{"formula": "ScSF", "sg": "Pmmn", "xc": "derived from perturbation theory for the dielectric response (r²SCAN)", "Δn (in-plane)": 0.323}